Simulation summary

Calculations on a-La-Ti-Ta-O (cation ratio La:Ti:Ta = 40:32:28) with r2SCAN+rVV10 (remark: a learned potential made the glass; this method failed its lab check; its conductivities tend to be low) yield a Allen-Feldman thermal conductivity (100 K) of 0.374 W/(m K), a Allen-Feldman thermal conductivity (150 K) of 0.507 W/(m K), a Allen-Feldman thermal conductivity (200 K) of 0.605 W/(m K), a Allen-Feldman thermal conductivity (250 K) of 0.675 W/(m K), a Allen-Feldman thermal conductivity (400 K) of 0.789 W/(m K) and a Allen-Feldman thermal conductivity (500 K) of 0.825 W/(m K).
With r2SCAN+rVV10, we obtain for amorphous germanium-arsenic-selenium (44 at.% Ge, 21 at.% As and 35 at.% Se) (remark: a learned potential made the glass; this method failed its lab check; its conductivities tend to be low) a Allen-Feldman thermal conductivity (600 K) of 0.214 W/(m K).
Calculations on amorphous germanium-arsenic-tellurium (24 at.% Ge, 25 at.% As and 51 at.% Te) with r2SCAN+rVV10 (remark: a learned potential made the glass; this method failed its lab check; its conductivities tend to be low) yield a Allen-Feldman thermal conductivity (600 K) of 0.138 W/(m K).
Calculations on a-Ge<sub>2</sub>S<sub>3</sub> with r2SCAN+rVV10 (remark: a learned potential made the glass; this method failed its lab check; its conductivities tend to be low) yield a Allen-Feldman thermal conductivity (600 K) of 0.251 W/(m K).
With r2SCAN+rVV10, we obtain for amorphous Si46S40Te14 (remark: a learned potential made the glass; this method failed its lab check; its conductivities tend to be low) a Allen-Feldman thermal conductivity (100 K) of 0.155 W/(m K), a Allen-Feldman thermal conductivity (150 K) of 0.181 W/(m K), a Allen-Feldman thermal conductivity (200 K) of 0.196 W/(m K), a Allen-Feldman thermal conductivity (250 K) of 0.206 W/(m K), a Allen-Feldman thermal conductivity (400 K) of 0.219 W/(m K) and a Allen-Feldman thermal conductivity (500 K) of 0.223 W/(m K).
With r2SCAN+rVV10, we obtain for a-Zr-La-Hf-O (cation ratio Zr:La:Hf = 54:31:15) (remark: a learned potential made the glass; this method failed its lab check; its conductivities tend to be low) a Allen-Feldman thermal conductivity (600 K) of 0.976 W/(m K).
Calculations on a-Si<sub>31.6</sub>Zr<sub>3.9</sub>O<sub>51.6</sub>N<sub>12.9</sub> with r2SCAN+rVV10 (remark: a learned potential made the glass; this method failed its lab check; its conductivities tend to be low) yield a Allen-Feldman thermal conductivity (600 K) of 1.09 W/(m K).
With r2SCAN+rVV10, we obtain for a-SiC<sub>19</sub> (ρ = 3.450 g/cm³) (remark: a learned potential made the glass; the glass is under strong stress; this method failed its lab check; its conductivities tend to be low) a Allen-Feldman thermal conductivity (100 K) of 0.432 W/(m K), a Allen-Feldman thermal conductivity (150 K) of 0.873 W/(m K), a Allen-Feldman thermal conductivity (200 K) of 1.35 W/(m K), a Allen-Feldman thermal conductivity (250 K) of 1.81 W/(m K), a Allen-Feldman thermal conductivity (400 K) of 2.85 W/(m K) and a Allen-Feldman thermal conductivity (500 K) of 3.28 W/(m K).
With r2SCAN+rVV10, we obtain for a-Hf-Zr-Al-Nb-O (cation ratio Hf:Zr:Al:Nb = 50:27:13:10) (remark: a learned potential made the glass; this method failed its lab check; its conductivities tend to be low) a Allen-Feldman thermal conductivity (100 K) of 0.402 W/(m K), a Allen-Feldman thermal conductivity (150 K) of 0.572 W/(m K), a Allen-Feldman thermal conductivity (200 K) of 0.702 W/(m K), a Allen-Feldman thermal conductivity (250 K) of 0.797 W/(m K), a Allen-Feldman thermal conductivity (400 K) of 0.954 W/(m K) and a Allen-Feldman thermal conductivity (500 K) of 1.00 W/(m K).
With r2SCAN+rVV10, we obtain for amorphous Ge49Te51 (remark: a learned potential made the glass; this method failed its lab check; its conductivities tend to be low) a Allen-Feldman thermal conductivity (100 K) of 0.164 W/(m K), a Allen-Feldman thermal conductivity (150 K) of 0.172 W/(m K), a Allen-Feldman thermal conductivity (200 K) of 0.175 W/(m K), a Allen-Feldman thermal conductivity (250 K) of 0.176 W/(m K), a Allen-Feldman thermal conductivity (400 K) of 0.178 W/(m K) and a Allen-Feldman thermal conductivity (500 K) of 0.178 W/(m K).